DFT results

| Formula | Symmetry | Theory | Result |
|---|---|---|---|
| Ca3Au2Si3 | Cmcm | r2SCAN | Fermi-level density of states g(EF) in the presence of SOC 0.34 per eV per atom |
| Hf4RhIr3 | I4/mmm | r2SCAN | Fermi-level density of states g(EF) in the presence of SOC 0.65 per eV per atom; spin-orbit-corrected cohesive energy E_coh 7.02 eV per atom |
| CuTeSe | P213 | r2SCAN | Fermi-level density of states g(EF) in the presence of SOC 0.67 per eV per atom |
| CoRu2Ir9 | P4/mmm | r2SCAN | Fermi-level density of states g(EF) in the presence of SOC 0.71 per eV per atom; spin-orbit-corrected cohesive energy E_coh 6.23 eV per atom |
| WMoB2 | I41md | r2SCAN | Fermi-level density of states g(EF) in the presence of SOC 0.30 per eV per atom |
| Y4Pd3Au | Pmm2 | r2SCAN | Fermi-level density of states g(EF) in the presence of SOC 0.62 per eV per atom |
| IrAl6 | Cmcm | r2SCAN | Fermi-level density of states g(EF) in the presence of SOC 0.33 per eV per atom; spin-orbit-corrected cohesive energy E_coh 4.35 eV per atom |
| Cu2Cr3SnS8 | R-3m | r2SCAN | Fermi-level density of states g(EF) in the presence of SOC 0.39 per eV per atom |
| Ba2Pt4AgGa3 | P-4m2 | r2SCAN | Fermi-level density of states g(EF) in the presence of SOC 0.44 per eV per atom |
| Ta2Al3 | Fdd2 | r2SCAN | Fermi-level density of states g(EF) in the presence of SOC 0.53 per eV per atom; spin-orbit-corrected cohesive energy E_coh 5.42 eV per atom |
| Y2NiIr3Ga4 | P-4m2 | r2SCAN | Fermi-level density of states g(EF) in the presence of SOC 0.46 per eV per atom |
| NiPd4Au3 | I4/mmm | r2SCAN | Fermi-level density of states g(EF) in the presence of SOC 0.61 per eV per atom |
| Sr2GaTeSe5 | Cmc21 | r2SCAN+rVV10 | Fermi-level density of states g(EF) in the presence of SOC 0.07 per eV per atom |
| Pt3Al7 | Im-3m | r2SCAN | Fermi-level density of states g(EF) in the presence of SOC 0.27 per eV per atom; spin-orbit-corrected cohesive energy E_coh 4.86 eV per atom |
| BaPtBi | Imma | r2SCAN+rVV10 | Fermi-level density of states g(EF) in the presence of SOC 0.46 per eV per atom |
| TaMnB2 | Pnma | r2SCAN | Fermi-level density of states g(EF) in the presence of SOC 0.35 per eV per atom; spin-orbit-corrected cohesive energy E_coh 6.36 eV per atom |
| Ac2C2I | C2/c | r2SCAN+rVV10 | Fermi-level density of states g(EF) in the presence of SOC 0.33 per eV per atom |
| FePt3 | Cmmm | r2SCAN | Fermi-level density of states g(EF) in the presence of SOC 0.76 per eV per atom; spin-orbit-corrected cohesive energy E_coh 5.21 eV per atom |
| Y2Ir3Si | P63/mmc | r2SCAN | Fermi-level density of states g(EF) in the presence of SOC 0.59 per eV per atom; spin-orbit-corrected cohesive energy E_coh 6.32 eV per atom |
| VMoIr6 | P-6m2 | r2SCAN | Fermi-level density of states g(EF) in the presence of SOC 0.50 per eV per atom |
| La2RhAu3Al4 | P-4m2 | r2SCAN | Fermi-level density of states g(EF) in the presence of SOC 0.58 per eV per atom |
| Mg3AgAu2 | P-3m1 | r2SCAN | Fermi-level density of states g(EF) in the presence of SOC 0.26 per eV per atom |
| Sc3InSn2 | C2/c | r2SCAN | Fermi-level density of states g(EF) in the presence of SOC 0.76 per eV per atom |
| TiCo2Au | P4/mmm | r2SCAN | Fermi-level density of states g(EF) in the presence of SOC 0.37 per eV per atom |